DFT results

Sn2SbAs5 (Fmm2); DFT-HSE06 (remark: doubtful: the cell and its end members may not have kept one structure); ΔE_mix vs. Pmm2 SnSb3 and Pmm2 SnAs3 -16.86 meV per atom